Simulation summary

With r²SCAN with HSE06 band edges, we obtain for a Sn-on-Ti antisite defect in O4SnTi (Cm, no. 8) (site 2a at 0 0 0, in the growth that favours it most) (remark: Its formation energy is below zero at every Fermi level, so either the crystal takes up this defect in bulk, or a competing phase that would limit it isn't listed) a defect formation energy ΔH_D,q (q = 0, E_F = E_V) of -0.11 eV.